crystal & symmetry & functional & volume of the conventional unit cell [Å³] & number of atoms in the cell & volume per atom [Å³] \\
\hline
triclinic NICl & P$\bar{1}$, no. 2 & r2SCAN+D4 & 192.8 & 6 & 32.13 \\